Calculated properties

With r2SCAN+D3(BJ)-ATM, we obtain for Rh10ZnCd (I4/mmm) a volume of 14.0 Å³/atom. Calculations on orthorhombic Cu5Si3Sr2 (Ibam) with r2SCAN meta-GGA yield a states at the Fermi level per eV per atom of its element (Sr 4d) of 0.42, a states at the Fermi level per eV per atom of its element (Cu 3d) of 0.12 and a states at the Fermi level per eV per atom of its element (Si 3p) of 0.51. Calculations on Se on P's site in NaP15 (P-1) (site 2i at 0.11 0.91 0.35) with HSE06 hybrid DFT yield a transition level above valence band (+1/0) of 1.67 eV, a transition level below conduction band (+1/0) of 0.37 eV, a transition level above valence band (0/-1) of 1.85 eV and a transition level below conduction band (0/-1) of 0.19 eV. Calculations on rhombohedral BaZn (R-3m) with r2SCAN+rVV10 yield an energy of formation of -0.18 eV/atom. With r2SCAN meta-GGA, we obtain for orthorhombic CuMn2Zn12 (Pmmm) an energy of formation of 0.00 eV/atom. Calculations on orthorhombic CuInPuS3 (Cmcm) with r2SCAN meta-GGA yield an energy above hull of 118 meV/atom, a cohesive energy of 4.18 eV/atom, a density of 6.12 g/cm³ and a formation energy with spin-orbit coupling of -1.111 eV/atom. Calculations on Mg10Si3O14(OH)4 (Pnn2) with revPBE yield an elastic constant C33 of 245 GPa, an elastic constant C44 of 74.0 GPa and an elastic constant C66 of 72.9 GPa. Calculations on monoclinic MnNiO6Sc2 (P2_1/c) with r2SCAN+U yield a nearest neighbours (Mn–O) of 1.88 Å, a nearest neighbours (Ni–O) of 2.01 Å and a nearest neighbours (Sc–O) of 2.07 Å. With HSE06 hybrid DFT, we obtain for Zn2OSe (I-42d) a calculated least direct gap of 1.84 eV. With r2SCAN meta-GGA, we obtain for the inner-shell 3d electrons of Pd atoms in orthorhombic Ba2F6Pd (Cmce) (reference: palladium, in space group 225) an initial state part of the shift of -0.59 eV. Calculations on cubic Sb4Sn3 (P-43m) with r2SCAN+rVV10 yield a field gradient Vzz (Sn) of 1.24 ×10²¹ V/m², a field gradient's asymmetry (Sn) of 0.00, a field gradient Vzz (Sb) of -7.61 ×10²¹ V/m², a field gradient's asymmetry (Sb) of 0.00, a quadrupole coupling size (Sb) of 99.9 MHz and a highest NQR line (Sb) of 30.0 MHz. Calculations on Sr2TaN3 (C2/c) with HSE06 hybrid DFT yield a calculated band gap of 3.53 eV. With r2SCAN+U, we obtain for triclinic Ba2HO22P6V3 (P-1) an elastic constant (C11) of 139 GPa, an elastic constant (C12) of 48.0 GPa, an elastic constant (C13) of 52.3 GPa, an elastic constant (C22) of 117 GPa, an elastic constant (C23) of 58.7 GPa and an elastic constant (C33) of 167 GPa. Calculations on tetragonal PdRh2Zn9 (P4/mmm) with r2SCAN meta-GGA yield a colour CIELAB (L*) of 78, a colour CIELAB (a*) of 10, a colour CIELAB (b*) of 17 and a colour CIELAB (C*) of 20. With r2SCAN+U, we obtain for Mn3Al4Cr2O12 (C2/m) a mean Bader basin volume (Mn) of 11.5 Å³, a mean Bader basin volume (Al) of 3.2 Å³, a mean Bader basin volume (Cr) of 7.8 Å³ and a mean Bader basin volume (O) of 12.5 Å³. Calculations on Mg9InBi2 (P4/mmm) with r2SCAN meta-GGA yield a mean Bader charge (Mg) of 1.03 e, a mean Bader charge (In) of -3.83 e and a mean Bader charge (Bi) of -2.70 e. Calculations on rhombohedral HfI6Na2 (R-3) with evGW0@r2SCAN yield a calculated band gap of 4.39 eV. With DD-RSH-CAM, we obtain for a silver-on-magnesium antisite (Ag_Mg) in tetragonal Ag2GeMgS4 (I-4) (remark: further charges may be stable) a transition level above valence band (0/-1) of 0.82 eV and a transition level below conduction band (0/-1) of 2.26 eV. With r2SCAN+rVV10, we obtain for Ru2P2Se (P21) a volume of 15.3 Å³/atom. With r2SCAN meta-GGA, we obtain for Sc2RuSi2 (C2/m) an electrons per atom (filled shells, Sc 3d) of 1.8, a band centre from the Fermi level (filled shells, Sc 3d) of -2.06 eV, an electrons per atom (filled shells, Ru 4d) of 7.5, a band centre from the Fermi level (filled shells, Ru 4d) of -2.77 eV, an electrons per atom (filled shells, Si 3p) of 3.1 and a band centre from the Fermi level (filled shells, Si 3p) of -3.33 eV. With r2SCAN meta-GGA, we obtain for cubic Co7Si6Zr4 (Im-3m) (remark: metallic, and in good metals electrons carry most of the heat) a bulk over shear modulus of 1.51, a longitudinal sound speed of 7.19 km/s, a transverse sound speed of 4.26 km/s, a mean sound speed of 4.72 km/s, a Debye temperature of 592 K and a minimum lattice thermal conductivity of 1.5 W/(m K). With DFT (PBEsol), we obtain for CaLa2Au (R-3m) a lowest optical phonon at the zone centre (negative if imaginary) of 53.47 cm⁻¹. With r2SCAN+rVV10 with HSE06 band edges, we obtain for a vacant selenium site (Va_Se) in triclinic PSScSe3 (P-1) (site 2i at 0.12 0.54 0.79) (remark: further charges may be stable) an emission width at 300 K (electron capture at charge +1) of 0.43 eV. With r2SCAN meta-GGA, we obtain for orthorhombic BaCu3InS4 (Ama2) (remark: without LO-TO splitting) a top optical phonon of 337 cm-1. Calculations on rhombohedral chromium silicon telluride (R-3) with r2SCAN meta-GGA yield a shear modulus of 14 GPa and a Young's modulus of 35 GPa. Calculations on trigonal BaO6SnTe (P-31c) with r2SCAN meta-GGA yield a field gradient Vzz (Te) of 2.09 ×10²¹ V/m², a field gradient's asymmetry (Te) of 0.00, a field gradient Vzz (O) of 10.3 ×10²¹ V/m², a field gradient's asymmetry (O) of 0.67, a quadrupole coupling size (O) of 6.36 MHz and a highest NQR line (O) of 1.78 MHz. With r2SCAN+rVV10 shifted to the HSE06 gap, we obtain for triclinic C9H16B10N2 (P-1) a refractive index at 589 nm (at 22° from b) of 1.69, a refractive index at 589 nm (at 23° from a) of 1.91 and a refractive index at 589 nm (at 7° from c) of 1.97. Calculations on Dy2Ir2Sn (P4/mbm) with r2SCAN meta-GGA yield a density of 12.99 g/cm³, an energy above competing phases of 138 meV/atom and a states at Fermi level of 0.58 per eV per atom. Calculations on trigonal AsO6SbZn (10-12) (P-31c) (terminated by 2 O, with O beneath, from the bulk band edges) with r2SCAN meta-GGA yield a surface electron affinity of 5.83 eV. With r2SCAN+rVV10 with HSE06 band edges, we obtain for a magnesium atom occupying a lanthanum lattice site (Mg_La) in orthorhombic GeLaSe4Tl (Pbca) (in the growth that favours it most) a formation energy with Fermi level at valence band top (charge +1) of 0.99 eV, a formation energy with Fermi level at valence band top (charge 0) of 1.21 eV and a formation energy with Fermi level at valence band top (charge -1) of 1.54 eV. Calculations on monoclinic Ba2O8Sn3 (C2/m) (+0.75% biaxial strain in the (001) plane) with HSE06 hybrid DFT yield a calculated band gap of 3.89 eV. With HSE06 hybrid DFT, we obtain for tetragonal N2ThZn (P4/mmm) a net moment of 0.00 μB/atom.